First-principles data

scheelite hafnium germanate, (110)-plane biaxial strain: -1.2%; r2SCAN; unit cell dimension c: 10.35 Å; mass density: 8.621 g/cm3; mean distance to the closest neighbouring atom: 1.826 Å; shortest center-to-vertex distance in the Ge coordination polyhedron: 1.767 Å; distance from germanium to the furthest atom in its first coordination sphere: 1.775 Å; perpendicular strain ε⊥ along the (110) normal: 1.044 %; vs observed: unstrained HfGeO4 (scheelite, I41/a): c = 10.5 Å (X-ray diffraction)
VInO3 (space group C2, No. 5); r²SCAN+U (remark: the magnetic order is undecided); net magnetic moment μ: 0.40 Bohr magnetons per atom
Fe6PtPdNi2 (space group P4mm), (110) surface, 3.7 Å film; HSE06 (remark: doubtful: it includes the strain energy of another functional's geometry); γ_surf: 1.92 J/m2
PtNi4V5 (space group P4/mmm, No. 123); r2SCAN; largest on-site spin moment (sphere-integrated): 0.73 μB
TiAsO4F (space group C2/c, No. 15), evaluated at temperature T = 600 K; r2SCAN; ω at 50% κph accumulation: 73 cm^-1; ω at 90% κph accumulation: 333 cm^-1
NiLa4O8 (space group Cmmm, No. 65), +0.5% [001] uniaxial strain; PBEsol; E_strained − E_unstrained: 0.137 meV/atom; longitudinal stress in uniaxial tension (+) or compression (−): 0.645 GPa
Sn7Si (space group R3m), +0.75% biaxial strain in the (11-20) plane; PET-OMAD-S (machine-learned potential); E_strained − E_unstrained: 0.895 meV/atom; average in-plane stress (tensile positive): 0.585 GPa
Sn2In2Mg (space group P4/mbm, No. 127); r2SCAN; volume-normalised absorption cross-section of a small spherical particle in water over 400–700 nm: 7.1 μm²/μm³; volume-normalised absorption cross-section of a small spherical particle in water over 700–1350 nm: 2.1 μm²/μm³